{"formula": "orthorhombic Li2PdO2(001) with a TiSi2(111) [Fddd] overlayer", "xc": "r2SCAN+rVV10", "shortest nearest-neighbour distance across the interface [Å]": 1.78, "interface dipole [eV]": 1.85}
{"formula": "full-Heusler Co2MnAl(111) with a cubic Co2MnSi(111) overlayer, lattice match 2", "xc": "r2SCAN+rVV10", "shortest nearest-neighbour distance across the interface [Å]": 2.38, "contact potential difference Φ(film) − Φ(substrate) [eV]": -0.210}
{"formula": "cubic CaTe(100) with a cubic TiW(100) [bcc (100)] overlayer", "xc": "r2SCAN+rVV10", "shortest nearest-neighbour distance across the interface [Å]": 2.95, "interface dipole [eV]": 1.12}
{"formula": "B1 LiF(100) with a fcc Ni(100) overlayer", "xc": "r2SCAN+rVV10", "shortest nearest-neighbour distance across the interface [Å]": 2.20, "interface dipole [eV]": 1.63}
{"formula": "vacancy-ordered double perovskite Cs2ZrCl6(110) with a body-centered cubic Li(110) overlayer", "xc": "r2SCAN+rVV10", "shortest nearest-neighbour distance across the interface [Å]": 2.31, "interface dipole [eV]": -0.29}
{"formula": "hexagonal WSe2(0001) with a cubic BP(111)B overlayer", "xc": "r2SCAN+rVV10", "shortest nearest-neighbour distance across the interface [Å]": 3.45, "interface dipole [eV]": 0.60}
{"formula": "P63/mmc Os(10-10) on I4/mmm Bi2O2Se(112)", "xc": "r2SCAN+rVV10", "shortest nearest-neighbour distance across the interface [Å]": 2.12}
{"formula": "tetragonal ZnF2(100) with a tetragonal NbP(001) overlayer", "xc": "r2SCAN+rVV10", "shortest nearest-neighbour distance across the interface [Å]": 2.10}
{"formula": "P63/mmc Mo2GaC(0001) on Cc Cu2GeSe3(010)", "xc": "r2SCAN+rVV10", "shortest nearest-neighbour distance across the interface [Å]": 2.50, "interface dipole [eV]": 0.18}
{"formula": "ReO3-type ScF3(100) with a cubic CoAl(100) overlayer, lattice match 3", "xc": "r2SCAN+rVV10", "shortest nearest-neighbour distance across the interface [Å]": 1.97, "interface dipole [eV]": -1.78}
{"formula": "tetragonal InPS4(100) with a fcc Cu(110) overlayer", "xc": "r2SCAN+rVV10", "shortest nearest-neighbour distance across the interface [Å]": 2.19, "interface dipole [eV]": -1.03}
{"formula": "Fm-3m Pd(111) on R-3m SrZrN2(10-14)", "xc": "r2SCAN+rVV10", "shortest nearest-neighbour distance across the interface [Å]": 2.12, "interface dipole [eV]": 2.72}
{"formula": "cubic PbSe(100) with a cubic HfRu(110) overlayer", "xc": "r2SCAN+rVV10", "shortest nearest-neighbour distance across the interface [Å]": 2.51}
{"formula": "rhombohedral GeTe(11-20) with a cubic ScAl3(100) overlayer", "xc": "r2SCAN+rVV10", "shortest nearest-neighbour distance across the interface [Å]": 2.56, "interface dipole [eV]": -0.65}
{"formula": "tetragonal Cu2CdGeSe4(001) with a cubic MgAl2O4(100) overlayer", "xc": "r2SCAN+rVV10", "shortest nearest-neighbour distance across the interface [Å]": 1.89}
{"formula": "tetragonal SrS2(100) with a tetragonal Pt2Si(100) overlayer", "xc": "r2SCAN+rVV10", "shortest nearest-neighbour distance across the interface [Å]": 2.34, "interface dipole [eV]": 0.83}
{"formula": "trigonal MgO2H2(0001) with a hexagonal Ti2AlC(0001) overlayer", "xc": "r2SCAN+rVV10", "shortest nearest-neighbour distance across the interface [Å]": 1.84, "interface dipole [eV]": 2.68}
{"formula": "B1 MgO(100) with a rhombohedral SrSn2As2(0001) overlayer", "xc": "r2SCAN+rVV10", "shortest nearest-neighbour distance across the interface [Å]": 3.44, "interface dipole [eV]": 0.229}
{"formula": "orthorhombic GeSe(100) with a hexagonal LaZn5(0001) overlayer", "xc": "r2SCAN+rVV10", "shortest nearest-neighbour distance across the interface [Å]": 2.47, "interface dipole [eV]": -0.438}
{"formula": "P42/mnm MoO2(100) on Pnma NdScO3(001)", "xc": "r2SCAN+rVV10", "shortest nearest-neighbour distance across the interface [Å]": 1.82, "interface dipole [eV]": 1.91}
{"formula": "P63/mmc MnSb(10-11) on I4/mmm Nd2O2Te(101)", "xc": "r2SCAN+rVV10", "shortest nearest-neighbour distance across the interface [Å]": 2.00, "interface dipole [eV]": 1.95}
{"formula": "SiO2(101) [I-42d] with a rhombohedral InF3(0001) overlayer", "xc": "r2SCAN+rVV10", "shortest nearest-neighbour distance across the interface [Å]": 1.58}
{"formula": "tetragonal BaTiO3(110) with a full-Heusler Co2FeAl(110) overlayer", "xc": "r2SCAN+rVV10", "shortest nearest-neighbour distance across the interface [Å]": 1.89, "interface dipole [eV]": 1.13}
{"formula": "I41md NbAs(001) on Pm-3n Nb3Sn(100), fit 3", "xc": "r2SCAN+rVV10", "shortest nearest-neighbour distance across the interface [Å]": 2.62}
{"formula": "tetragonal SnF4(001) with a cubic ScAl3(100) overlayer", "xc": "r2SCAN+rVV10", "shortest nearest-neighbour distance across the interface [Å]": 2.01, "interface dipole [eV]": -3.28}
{"formula": "orthorhombic SrBi2Ta2O9(100) with a cubic ZnS(100) overlayer", "xc": "r2SCAN+rVV10", "shortest nearest-neighbour distance across the interface [Å]": 1.97}
{"formula": "hexagonal CdS(0001)B with an anti-ThCr2Si2-type La2BiO2(101) overlayer, lattice match 2", "xc": "r2SCAN+rVV10", "shortest nearest-neighbour distance across the interface [Å]": 2.37, "interface dipole [eV]": -0.724}
{"formula": "Pm-3m SrTiO3(110) on R3c BiAlO3(11-20)", "xc": "r2SCAN+rVV10", "shortest nearest-neighbour distance across the interface [Å]": 1.90}
{"formula": "tetragonal Ba2ZnN2(110) with a cubic NiAl(111) overlayer, lattice match 4", "xc": "r2SCAN+rVV10", "shortest nearest-neighbour distance across the interface [Å]": 1.87, "interface dipole [eV]": 2.09}
{"formula": "trigonal BaZnO2(01-12) with a tetragonal Mo3B2(100) overlayer", "xc": "r2SCAN+rVV10", "shortest nearest-neighbour distance across the interface [Å]": 1.94, "interface dipole [eV]": 0.98}
{"formula": "cubic AgSbF6(100) with an orthorhombic TiSi(210) overlayer", "xc": "r2SCAN+rVV10", "shortest nearest-neighbour distance across the interface [Å]": 2.13, "interface dipole [eV]": -0.71}
{"formula": "Fm-3m Ac(100) on R-3 La4Ti3O12(10-14)", "xc": "r2SCAN+rVV10", "shortest nearest-neighbour distance across the interface [Å]": 2.39, "interface dipole [eV]": 0.87}